Computed values

| compound | symmetry | method | result |
|---|---|---|---|
| PbGa2I2Br2 | C2/m | r2SCAN+rVV10 | distance between the nearest gallium and bromine atoms 2.90 angstrom; distance between the nearest lead and bromine atoms 3.00 angstrom; distance between the nearest lead and iodine atoms 3.22 angstrom |
| ZnCoPdO4 | Imma | r2SCAN+U | distance between the nearest zinc and oxygen atoms 1.94 angstrom; distance between the nearest palladium and oxygen atoms 2.01 angstrom; distance between the nearest cobalt and oxygen atoms 2.03 angstrom |
| Cs3La2PuSe6 | C2/m | r2SCAN+rVV10 | distance between the nearest plutonium and selenium atoms 2.96 angstrom; distance between the nearest lanthanum and selenium atoms 3.03 angstrom; distance between the nearest cesium and selenium atoms 3.60 angstrom |
| Ti3TaGa2C2 | P3m1 | r2SCAN meta-GGA | distance between the nearest titanium and carbon atoms 2.10 angstrom; distance between the nearest tantalum and carbon atoms 2.18 angstrom; distance between the nearest titanium and gallium atoms 2.79 angstrom |
| Tl2SeBr2Cl4 | I4/m | r2SCAN+rVV10 | distance between the nearest selenium and chlorine atoms 2.41 angstrom; distance between the nearest selenium and bromine atoms 2.57 angstrom; distance between the nearest thallium and chlorine atoms 3.41 angstrom |
| InGe2TaO8 | I-4m2 | r2SCAN meta-GGA | distance between the nearest germanium and oxygen atoms 1.74 angstrom; distance between the nearest tantalum and oxygen atoms 2.03 angstrom; distance between the nearest indium and oxygen atoms 2.13 angstrom |
| Ca6PtSb2 | P-62m | r2SCAN+rVV10 | distance between the nearest calcium and platinum atoms 3.00 angstrom; distance between the nearest calcium and antimony atoms 3.18 angstrom |
| CsBaB3O6 | P321 | r2SCAN meta-GGA | distance between the nearest boron and oxygen atoms 1.32 angstrom; distance between the nearest barium and oxygen atoms 2.71 angstrom; distance between the nearest cesium and oxygen atoms 3.09 angstrom |
| Ra2PoO4 | I4/mmm | r2SCAN meta-GGA | distance between the nearest polonium and oxygen atoms 2.22 angstrom; distance between the nearest radium and oxygen atoms 2.65 angstrom |
| La2Zr3Zn2 | R3m | r2SCAN meta-GGA | distance between the nearest zirconium and zinc atoms 2.69 angstrom; nearest-neighbour spacing d(Zr–Zr) 2.97 angstrom; distance between the nearest lanthanum and zinc atoms 3.07 angstrom |
| YPt2Cu2 | I4/mmm | r2SCAN meta-GGA | distance between the nearest platinum and copper atoms 2.54 angstrom; distance between the nearest yttrium and platinum atoms 2.97 angstrom |
| Ba4SiBr4 | C2/m | r2SCAN+rVV10 | distance between the nearest barium and silicon atoms 3.12 angstrom; distance between the nearest barium and bromine atoms 3.25 angstrom |
| Y2MnCo | R3m | r2SCAN+rVV10 | distance between the nearest manganese and cobalt atoms 2.25 angstrom; distance between the nearest yttrium and cobalt atoms 2.89 angstrom; distance between the nearest yttrium and manganese atoms 2.95 angstrom |
| HfGa2 | Imma | r2SCAN meta-GGA | nearest-neighbour spacing d(Ga–Ga) 2.50 angstrom; distance between the nearest hafnium and gallium atoms 2.85 angstrom |
| K2AgSb | Cmcm | r2SCAN+rVV10 | distance between the nearest silver and antimony atoms 2.70 angstrom; distance between the nearest potassium and antimony atoms 3.55 angstrom |
| Ca2TiMoO6 | P21/c | r2SCAN+U | distance between the nearest titanium and oxygen atoms 1.93 angstrom; distance between the nearest molybdenum and oxygen atoms 2.00 angstrom; distance between the nearest calcium and oxygen atoms 2.35 angstrom |
| NiIr3 | Cmmm | r2SCAN meta-GGA | nearest-neighbour spacing d(Ir–Ir) 2.67 angstrom; distance between the nearest nickel and iridium atoms 2.67 angstrom |
| YAg2F6 | C2/m | r2SCAN meta-GGA | distance between the nearest silver and fluorine atoms 2.20 angstrom; distance between the nearest yttrium and fluorine atoms 2.24 angstrom |
| Ca3Sc2ZrAs6 | C2/m | r2SCAN meta-GGA | distance between the nearest zirconium and arsenic atoms 2.74 angstrom; distance between the nearest scandium and arsenic atoms 2.76 angstrom; distance between the nearest calcium and arsenic atoms 2.96 angstrom |
| SrRh3Ge2 | P6/mmm | r2SCAN meta-GGA | distance between the nearest rhodium and germanium atoms 2.48 angstrom; distance between the nearest strontium and germanium atoms 3.31 angstrom |
| Mg2MnHfO6 | R3 | r2SCAN+U | distance between the nearest manganese and oxygen atoms 1.90 angstrom; distance between the nearest hafnium and oxygen atoms 2.02 angstrom; distance between the nearest magnesium and oxygen atoms 2.02 angstrom |
| K3Ba2AmO6 | C2/m | r2SCAN meta-GGA | distance between the nearest americium and oxygen atoms 2.17 angstrom; distance between the nearest barium and oxygen atoms 2.68 angstrom; distance between the nearest potassium and oxygen atoms 2.70 angstrom |
| Ba3Fe2TiO9 | P-3m1 | r2SCAN+U | distance between the nearest titanium and oxygen atoms 1.87 angstrom; distance between the nearest iron and oxygen atoms 1.89 angstrom; distance between the nearest barium and oxygen atoms 2.83 angstrom |
| Tl2MnBr5 | Cm | r2SCAN+U+rVV10 | distance between the nearest manganese and bromine atoms 2.47 angstrom; distance between the nearest thallium and bromine atoms 3.33 angstrom |